- In2 Pb1 Te4 Th1 (P2/m, no. 10): r2SCAN+rVV10 number of 6d electrons per thorium atom in filled states 2.4, number of 5f electrons per thorium atom in filled states 0.6, occupied Th 5f band center relative to the valence band maximum -2.08 eV, number of 5s electrons per tellurium atom in filled states 1.7, occupied Te 5s band center relative to the valence band maximum -11.40 eV, number of 5p electrons per tellurium atom in filled states 4.4
- O7 P2 Rb1 Ti1 (P21/c, no. 14): r2SCAN+U number of 4p electrons per rubidium atom in filled states 6.0, occupied Rb 4p band center relative to the valence band maximum -10.79 eV, number of 3d electrons per titanium atom in filled states 2.0, occupied Ti 3d band center relative to the valence band maximum -3.25 eV, number of 3p electrons per phosphorus atom in filled states 1.0, occupied P 3p band center relative to the valence band maximum -7.37 eV
- Li2CeSnCl8 (P-1): r2SCAN+rVV10 number of 3p electrons per chlorine atom in filled states 5.4, occupied Cl 3p band center relative to the valence band maximum -2.51 eV
- Np1 S8 Tl3 U3 (R-3m, no. 166): r2SCAN+rVV10 number of 6d electrons per neptunium atom in filled states 2.0, number of 5f electrons per neptunium atom in filled states 4.1, normalized first moment of the occupied Np 5f projected density of states about E_F -1.17 eV, number of 3p electrons per sulfur atom in filled states 4.5, normalized first moment of the occupied S 3p projected density of states about E_F -3.78 eV
- YIn2GaS6 (C2/c): r2SCAN+rVV10 number of 4p electrons per gallium atom in filled states 1.7, number of 3p electrons per sulfur atom in filled states 4.7, occupied S 3p band center relative to the valence band maximum -2.13 eV
- Ca4CuAg3 (Pmm2): r²SCAN number of 3d electrons per copper atom in filled states 9.9, normalized first moment of the occupied Cu 3d projected density of states about E_F -2.82 eV, number of 4d electrons per silver atom in filled states 9.9, normalized first moment of the occupied Ag 4d projected density of states about E_F -5.22 eV
- Br2 Ge1 Lu2 (R-3m, no. 166): r2SCAN+rVV10 number of 5d electrons per lutetium atom in filled states 1.9, number of 4f electrons per lutetium atom in filled states 14, occupied Lu 4f band center relative to the valence band maximum -5.19 eV, number of 4s electrons per germanium atom in filled states 1.3, occupied Ge 4s band center relative to the valence band maximum -8.18 eV, number of 4p electrons per germanium atom in filled states 3.4
- Sc3NiIr2 (Cmmm): r²SCAN number of 3d electrons per scandium atom in filled states 1.9, normalized first moment of the occupied Sc 3d projected density of states about E_F -2.74 eV, number of 3d electrons per nickel atom in filled states 8.9, normalized first moment of the occupied Ni 3d projected density of states about E_F -2.00 eV, number of 5d electrons per iridium atom in filled states 8.1, normalized first moment of the occupied Ir 5d projected density of states about E_F -3.08 eV